[r2SCAN+rVV10] melt-quenched amorphous AlPSiOx (Al:P:Si = 61:25:14) (remark: a learned potential made the glass; this method failed its lab check; its conductivities tend to be low): thermal conductivity (Allen-Feldman, 100 K) = 0.450 W m⁻¹ K⁻¹, thermal conductivity (Allen-Feldman, 150 K) = 0.653 W m⁻¹ K⁻¹, thermal conductivity (Allen-Feldman, 200 K) = 0.800 W m⁻¹ K⁻¹, thermal conductivity (Allen-Feldman, 250 K) = 0.908 W m⁻¹ K⁻¹, thermal conductivity (Allen-Feldman, 400 K) = 1.10 W m⁻¹ K⁻¹, thermal conductivity (Allen-Feldman, 500 K) = 1.16 W m⁻¹ K⁻¹
[DFT-r2SCAN] tetragonal TiCuSiAs (space group P4/nmm): G = 77.1 GPa, Young's modulus E = 194 GPa, ν = 0.25, density = 6.11 g cm⁻³, inverse volume compressibility = 129 GPa, universal anisotropy factor A_U = 0.27